crystal	symmetry	functional	result
Hg3Cd3S3Te2Se	P31m, #157	PET-OMAD-S (machine-learned potential)	unit cell volume (12 atoms) 343.0 Å³
LiBC4N4	P-43m, #215	SCAN+rVV10	cell volume V (10 atoms) 161.7 Å³; volume per atom 16.17 Å³